## CdBe7Ge7SiN16 (space group P1)
r2SCANh results
average volume per atom: 9.5 A^3/atom

## ordered In0.5Ga0.5Te (space group #160)
r2SCAN+rVV10 results
average volume per atom: 33.2 A^3/atom